{"formula": "MgHgO2", "sg": "R-3m", "xc": "r2SCAN, on the structure from r2SCAN", "electronic contribution to the dielectric constant (r2SCAN)": 4.84}